Computed values

At the r²SCAN, harmonic, at constant volume level, hexagonal Au₅K (space group P6/mmm) shows a constant-volume heat capacity at 298 K (r2SCAN, harmonic approximation) of 146.4 J/(mol K). At the r²SCAN level, monoclinic Zn₃CuPt (space group C2/c) shows an energy above the convex hull of 28 meV per atom, a cohesion energy of 3.13 eV per atom, a DOS at EF of 0.29 per eV per atom, a bare Sommerfeld coefficient of 3.45 mJ/(mol K²), a ρ_calc of 11.2 g cm⁻³ and a formation energy per atom including spin-orbit coupling of -0.320 eV per atom. At the r²SCAN level, orthorhombic Ga₂Rh₅Ge (space group Pbam) shows an energy above the convex hull of 0.0 meV per atom, a cohesion energy of 5.16 eV per atom, a DOS at EF of 0.45 per eV per atom, a bare Sommerfeld coefficient of 8.40 mJ/(mol K²) and a ρ_calc of 10.95 g cm⁻³. At the r²SCAN level, orthorhombic Sn₈RhCa₄ (space group Pmm2) shows an energy above the convex hull of 104 meV per atom, a cohesion energy of 3.56 eV per atom, a DOS at EF of 0.50 per eV per atom, a bare Sommerfeld coefficient of 15.3 mJ/(mol K²), a ρ_calc of 5.81 g cm⁻³ and a formation energy per atom including spin-orbit coupling of -0.490 eV per atom. At the a learned potential, harmonic, on a structure that the potential relaxed and DFT didn't level, orthorhombic LiKSO₄ (space group Pna2₁) shows a first phononic band gap edge ratio from a machine-learned interatomic potential (upper/lower, 1 when there is no gap) of 1.67, a zero-point vibrational energy (ZPVE) from a machine-learning interatomic potential of 87.4 meV per atom and a vibrational entropy at 298 K from a machine-learning potential of 143.5 J/(mol K). According to r²SCAN, hexagonal Zn₃CuMg₂ (space group P6₃/mmc) has an energy above the convex hull of 13 meV per atom, a cohesion energy of 2.14 eV per atom, a DOS at EF of 0.28 per eV per atom, a bare Sommerfeld coefficient of 3.90 mJ/(mol K²) and a ρ_calc of 5.54 g cm⁻³. At the r²SCAN+rVV10 level, rhombohedral La₈SbAs₃Te₄ (space group R-3m) shows an energy above the convex hull of 9 meV per atom, a cohesion energy of 5.34 eV per atom, a DOS at EF of 0.42 per eV per atom, a bare Sommerfeld coefficient of 15.7 mJ/(mol K²), a ρ_calc of 6.34 g cm⁻³ and a formation energy per atom including spin-orbit coupling of -1.850 eV per atom. At the r²SCAN, harmonic level, face-centered cubic Au shows a r2SCAN vibrational entropy at 298 K of 50.6 J/(mol K), a largest imaginary phonon frequency (r2SCAN, given as negative, 0 if none) of 0 cm^-1, a mean vibrational frequency from the r²SCAN functional of 82 cm^-1, a ZPVE (r²SCAN) of 15.2 meV per atom, a phonon cutoff frequency from r2SCAN of 142 cm^-1 and a lowest r2SCAN phonon frequency at zone-boundary points q = G/2 (negative if imaginary) of 54 cm^-1. Experimentally, it has a standard entropy of 47.39 J/(mol K) (298 K). According to r²SCAN+rVV10, melt-quenched amorphous Sn-Ge-In-O (cation ratio Sn:Ge:In = 43:29:28) (remark: a learned potential made the glass) has a vibrational entropy at 300 K of 2.37 k_B per atom and a zero-point energy (ZPE) of 70.0 meV per atom. At the r²SCAN+rVV10 level, cubic Cs₂GeCl₆ (space group Fm-3m) shows a phonon entropy Sph(50 K) of 59.4 J/(mol K), a phonon entropy Sph(100 K) of 141.3 J/(mol K), a phonon entropy Sph(200 K) of 264.6 J/(mol K), a phonon entropy Sph(298 K) of 346.5 J/(mol K), a phonon entropy Sph(600 K) of 498.6 J/(mol K) and a phonon entropy Sph(1000 K) of 612.9 J/(mol K). At the r²SCAN+rVV10 level, Rb3KTl4Cl8 (space group R-3m) shows a phonon entropy Sph(50 K) of 192 J/(mol K), a phonon entropy Sph(100 K) of 398 J/(mol K), a phonon entropy Sph(200 K) of 653 J/(mol K), a phonon entropy Sph(298 K) of 808 J/(mol K), a phonon entropy Sph(600 K) of 1085 J/(mol K) and a phonon entropy Sph(1000 K) of 1288 J/(mol K). At the r²SCAN level, Bi(SeO3)Cl (space group P212121) shows a phonon entropy Sph(50 K) of 24.6 J/(mol K), a phonon entropy Sph(100 K) of 63.6 J/(mol K), a phonon entropy Sph(200 K) of 126.0 J/(mol K), a phonon entropy Sph(298 K) of 171.6 J/(mol K), a phonon entropy Sph(600 K) of 264.6 J/(mol K) and a phonon entropy Sph(1000 K) of 338.4 J/(mol K). According to r²SCAN, orthorhombic Mo₂VNbB₄ (space group Amm2) has an energy above the convex hull of 17 meV per atom, a cohesion energy of 6.59 eV per atom, a DOS at EF of 0.44 per eV per atom, a bare Sommerfeld coefficient of 8.24 mJ/(mol K²) and a ρ_calc of 7.67 g cm⁻³. At the r²SCAN+U level, CrAsO4 (space group Pnma) shows a Cv(50 K) of 9.6 J/(mol K), a Cv(100 K) of 34.8 J/(mol K), a Cv(200 K) of 78.0 J/(mol K), a Cv(298 K) of 103.8 J/(mol K), a Cv(600 K) of 133.8 J/(mol K) and a Cv(1000 K) of 143.4 J/(mol K). When CrAsO4 (phase not stated) is measured, the heat capacity is 119.1 J/(mol K) (298.15 K). At the r²SCAN+U, quasi-harmonic to first order, at constant pressure, with the electrons' part, if any level, Li2VO3 (space group C2/m) shows a r2SCAN+U isobaric heat capacity at 300 K of 114.0 J/(mol K). According to r²SCAN, hexagonal In₆Pd₃Ba₂ (space group P-62m) has an energy above the convex hull of 63 meV per atom, a cohesion energy of 3.38 eV per atom, a DOS at EF of 0.45 per eV per atom, a bare Sommerfeld coefficient of 11.6 mJ/(mol K²) and a ρ_calc of 7.39 g cm⁻³. At the r²SCAN level, trigonal YCa (space group P-3m1) shows an energy above the convex hull of 43 meV per atom, a cohesion energy of 3.06 eV per atom, a DOS at EF of 0.75 per eV per atom, a bare Sommerfeld coefficient of 3.54 mJ/(mol K²) and a ρ_calc of 2.87 g cm⁻³. At the PET-OMAD-S (machine-learned potential) level, orthorhombic GaSc₃N₄ (space group Pmmm) shows a frequency of the lowest Γ-point optical mode (negative values denote imaginary frequencies) of 108.2 cm^-1, a mean linear thermal expansivity at 300 K of 10.96 10⁻⁶/K, a heat-capacity-weighted average of the mode Grüneisen parameters at 300 K of 2.232, a Cp (300 K) of 157.04 J/(mol K) and a S at 298.15 K of 138.16 J/(mol K). According to PET-OMAD-S (machine-learned potential), antifluorite Na₂Se has a mean linear thermal expansivity at 300 K of 31.12 10⁻⁶/K, a heat-capacity-weighted average of the mode Grüneisen parameters at 300 K of 1.445, a Cp (300 K) of 74.91 J/(mol K) and a S at 298.15 K of 113.31 J/(mol K). At the PBEsol+DMFT level, triclinic Ni₄Pt₇ (space group P-1) ((010) in-plane biaxial strain of +2%, no out-of-plane cell relaxation) shows an electronic heat capacity coefficient of 89.69 mJ/(mol K²). According to r²SCAN, cubic AlGaRuNi (space group F-43m) has an energy above the convex hull of 56 meV per atom, a cohesion energy of 4.88 eV per atom, a DOS at EF of 0.42 per eV per atom, a bare Sommerfeld coefficient of 3.92 mJ/(mol K²) and a ρ_calc of 8.44 g cm⁻³. According to r²SCAN+U, triclinic K₂Mn(SeO₄)₂·2H₂O (space group P-1) has a Cv(50 K) of 80 J/(mol K), a Cv(100 K) of 165 J/(mol K), a Cv(200 K) of 262 J/(mol K), a Cv(298 K) of 317 J/(mol K), a Cv(600 K) of 391 J/(mol K) and a Cv(1000 K) of 426 J/(mol K). According to r²SCAN, tetragonal RhNiCaP₂ (space group I4/mmm) has an energy above the convex hull of 49 meV per atom, a cohesion energy of 4.75 eV per atom, a DOS at EF of 0.25 per eV per atom, a bare Sommerfeld coefficient of 2.95 mJ/(mol K²) and a ρ_calc of 5.82 g cm⁻³. According to r²SCAN, Hf2PtAu6 (space group C2/m) has an energy above the convex hull of 100 meV per atom, a cohesion energy of 4.80 eV per atom, a DOS at EF of 0.36 per eV per atom, a bare Sommerfeld coefficient of 7.65 mJ/(mol K²), a ρ_calc of 17.91 g cm⁻³ and a formation energy per atom including spin-orbit coupling of -0.485 eV per atom. At the self-consistent phonons (a learned potential corrected by r²SCAN+rVV10, on DFT's structure as the potential relaxed it when warm) level, orthorhombic AuBa₃O₄ (space group Pmma) (temperature: 300) shows a vibrational free energy at 300 K from SCPH with an r2SCAN-corrected potential of -11.7 meV per atom, a lattice vibrational entropy at T = 300 K (SCPH, ML force field corrected to r2SCAN) of 252.8 J/(mol K), a dynamical stabilization temperature (SCPH, r2SCAN-corrected potential) of 0.0 K and an anharmonicity measure σ^A at 300 K without zero-point motion (SCPH, r2SCAN-corrected potential) of 0.20. At the r²SCAN+rVV10, harmonic level, rhombohedral WIn₆O₁₂ (space group R-3) shows a ratio of the frequencies just above and just below the lowest phonon gap in r2SCAN (1 for a gapless spectrum) of 1.15, a ZPVE (r²SCAN) of 63.0 meV per atom and a r2SCAN vibrational entropy at 298 K of 401 J/(mol K). According to r²SCAN, hexagonal Sn₃Pt₂RuLa₃ (space group P-62m) has an energy above the convex hull of 0.0 meV per atom, a cohesion energy of 5.37 eV per atom, a DOS at EF of 0.59 per eV per atom, a bare Sommerfeld coefficient of 12.51 mJ/(mol K²), a ρ_calc of 9.88 g cm⁻³ and a formation energy per atom including spin-orbit coupling of -0.997 eV per atom. At the r²SCAN level, rhombohedral HfIn₂MgO₆ (space group R3) shows a phonon entropy Sph(50 K) of 12 J/(mol K), a phonon entropy Sph(100 K) of 46 J/(mol K), a phonon entropy Sph(200 K) of 126 J/(mol K), a phonon entropy Sph(298 K) of 196 J/(mol K), a phonon entropy Sph(600 K) of 348 J/(mol K) and a phonon entropy Sph(1000 K) of 470 J/(mol K). According to r²SCAN, hexagonal Nb₄NiSe₈ (space group P6₃/mmc) has an energy above the convex hull of 0.0 meV per atom, a cohesion energy of 4.85 eV per atom, a DOS at EF of 0.32 per eV per atom, a bare Sommerfeld coefficient of 9.9 mJ/(mol K²) and a ρ_calc of 6.65 g cm⁻³. According to PBEsol+DMFT, tetragonal SnVS₄ (space group I-4) has an electronic heat capacity coefficient of 13.248 mJ/(mol K²). At the r²SCAN level, orthorhombic V₂ZnO₆ (space group Pbcn) shows a phonon entropy Sph(50 K) of 6.3 J/(mol K), a phonon entropy Sph(100 K) of 30.6 J/(mol K), a phonon entropy Sph(200 K) of 94.5 J/(mol K), a phonon entropy Sph(298 K) of 152.1 J/(mol K), a phonon entropy Sph(600 K) of 282.6 J/(mol K) and a phonon entropy Sph(1000 K) of 390.6 J/(mol K). At the r²SCAN level, monoclinic W₃Nb₂B₂ (space group C2/m) shows an energy above the convex hull of 106 meV per atom, a cohesion energy of 7.41 eV per atom, a DOS at EF of 0.34 per eV per atom, a bare Sommerfeld coefficient of 5.60 mJ/(mol K²), a ρ_calc of 13.3 g cm⁻³ and a formation energy per atom including spin-orbit coupling of -0.380 eV per atom.